Formula; Symmetry; Method; Result
NbWS2Te2; Cm; rVV10; "volume of the unit cell 560.9 Å³; number of formula units Z 4"
Ba2EuI5Br; P1; PBE; "unit cell volume 495.0 Å³; number of formula units Z 1"